First-principles data

When MgCd3S4 (P3m1) (+3% uniaxial strain along [0001], other dimensions held) is calculated with PBEsol, the lowest zone-center optical phonon frequency (negative if imaginary) is 36.50 cm-1.
We ran r2SCAN+rVV10 with HSE06 band edges on N_Sb in 2H-GaSb (in the growth that favours it most) and found that its formation energy (EF = Eg/2) is 2.45 eV.
When Cu2CoMn3(PO4)6 (P1) is calculated with r2SCAN+U, the stiffness coefficient c44 is 63.5 GPa, the stiffness coefficient c55 is 55.3 GPa, the stiffness coefficient c66 is 51.3 GPa, the stiffness coefficient c14 is 2.0 GPa, the stiffness coefficient c15 is 15.0 GPa and the stiffness coefficient c16 is -5.4 GPa.
When YSc2Ni2 (Cmc21) is calculated with r²SCAN, the computed band gap Eg is 0.0 eV.
When the LaIr2Al3 (110) surface (Cmcm) (12.3 Å film) is calculated with N12 (remark: doubtful: it includes the strain energy of another functional's geometry), the surface energy γ is 1.9 J/m2.
We ran mBJ on LaAuOS (Cmme) and found that its computed direct gap Eg,dir is 1.841 eV.
We ran PBEsol on Ga3BP4 (Cm) and found that its computed band gap Eg is 0.6 eV.
We ran r2SCAN+rVV10 on BaCaAs (I4/mmm) and found that its absolute value of the nuclear quadrupole coupling constant of calcium is 0.483 MHz, its highest Ca NQR frequency is 0.098 MHz, its As-site Vzz is -1.47 ×10²¹ V/m², its EFG asymmetry (As) is 0.00, its absolute value of the nuclear quadrupole coupling constant of arsenic is 11.0 MHz and its highest As NQR frequency is 5.52 MHz.
We ran PET-MAD-S 1.6 (machine-learned potential) on Ga3BN2As2 (Cm) and found that its lowest zone-center optical phonon frequency (negative if imaginary) is 101.9 cm-1.
When melt-quenched amorphous In0.83Sn0.1Si0.07Ox is calculated with r2SCAN with HSE06's shift (remark: a learned potential made the glass), the optical constant n at 633 nm is 2.087.
We ran PET-OMAD-S (machine-learned potential) on Mg2SiGePSb3 (P1) and found that its transverse sound velocity vt of the polycrystalline aggregate is 2.187 km/s and its ΘD (elastic) is 240.9 K.
We ran r2SCAN+rVV10 on the (011) surface of Ba2SrSnO (Imma) (ending in half a plane of O over 2 Ba) and found that its shift of the outer O atoms toward the vacuum, relative to the slab midplane is -0.58 Å.